{"formula": "Cu2AlBS4", "sg": "#82", "xc": "r2SCAN meta-GGA", "rms deviation of boron atoms from their equilibrium positions along one axis at 0 K [pm]": 5.8, "rms deviation of boron atoms from their equilibrium positions along one axis at 300 K [pm]": 8.0, "rms deviation of aluminum atoms from their equilibrium positions along one axis at 0 K [pm]": 5.0, "rms deviation of aluminum atoms from their equilibrium positions along one axis at 300 K [pm]": 8.1, "rms deviation of sulfur atoms from their equilibrium positions along one axis at 0 K [pm]": 4.6, "rms deviation of sulfur atoms from their equilibrium positions along one axis at 300 K [pm]": 7.7}
{"formula": "alpha-AlAsO4", "xc": "r2SCAN meta-GGA", "rms deviation of oxygen atoms from their equilibrium positions along one axis at 0 K [pm]": 6.3, "rms deviation of oxygen atoms from their equilibrium positions along one axis at 300 K [pm]": 11.6, "rms deviation of aluminum atoms from their equilibrium positions along one axis at 0 K [pm]": 4.6, "rms deviation of aluminum atoms from their equilibrium positions along one axis at 300 K [pm]": 8.6, "rms deviation of arsenic atoms from their equilibrium positions along one axis at 0 K [pm]": 3.8, "rms deviation of arsenic atoms from their equilibrium positions along one axis at 300 K [pm]": 8.4}
{"formula": "ordered Ga0.5Al1.5O3", "sg": "#148", "xc": "r2SCAN meta-GGA", "rms deviation of oxygen atoms from their equilibrium positions along one axis at 0 K [pm]": 4.7, "rms deviation of oxygen atoms from their equilibrium positions along one axis at 300 K [pm]": 5.8, "rms deviation of aluminum atoms from their equilibrium positions along one axis at 0 K [pm]": 4.1, "rms deviation of aluminum atoms from their equilibrium positions along one axis at 300 K [pm]": 5.5, "rms deviation of gallium atoms from their equilibrium positions along one axis at 0 K [pm]": 3.4, "rms deviation of gallium atoms from their equilibrium positions along one axis at 300 K [pm]": 5.3}
{"formula": "CuAu-I ordered InGaAs2", "sg": "P-4m2", "xc": "r2SCAN meta-GGA", "rms deviation of gallium atoms from their equilibrium positions along one axis at 0 K [pm]": 4.4, "rms deviation of gallium atoms from their equilibrium positions along one axis at 300 K [pm]": 9.8, "rms deviation of arsenic atoms from their equilibrium positions along one axis at 0 K [pm]": 4.1, "rms deviation of arsenic atoms from their equilibrium positions along one axis at 300 K [pm]": 9.2, "rms deviation of indium atoms from their equilibrium positions along one axis at 0 K [pm]": 4.0, "rms deviation of indium atoms from their equilibrium positions along one axis at 300 K [pm]": 10.2}
{"formula": "chalcopyrite MgSiAs2", "sg": "#122", "xc": "r2SCAN meta-GGA", "rms deviation of magnesium atoms from their equilibrium positions along one axis at 0 K [pm]": 6.1, "rms deviation of magnesium atoms from their equilibrium positions along one axis at 300 K [pm]": 11.4, "rms deviation of silicon atoms from their equilibrium positions along one axis at 0 K [pm]": 4.9, "rms deviation of silicon atoms from their equilibrium positions along one axis at 300 K [pm]": 8.9, "rms deviation of arsenic atoms from their equilibrium positions along one axis at 0 K [pm]": 4.3, "rms deviation of arsenic atoms from their equilibrium positions along one axis at 300 K [pm]": 9.4}
{"formula": "AgInP2Se6", "sg": "#163", "xc": "r2SCAN meta-GGA", "rms deviation of indium atoms from their equilibrium positions along one axis at 0 K [pm]": 4.5, "rms deviation of indium atoms from their equilibrium positions along one axis at 300 K [pm]": 13.3}
{"formula": "cubic AlAs", "xc": "r2SCAN meta-GGA", "rms deviation of aluminum atoms from their equilibrium positions along one axis at 0 K [pm]": 5.2, "rms deviation of aluminum atoms from their equilibrium positions along one axis at 300 K [pm]": 9.1, "rms deviation of arsenic atoms from their equilibrium positions along one axis at 0 K [pm]": 4.1, "rms deviation of arsenic atoms from their equilibrium positions along one axis at 300 K [pm]": 8.6}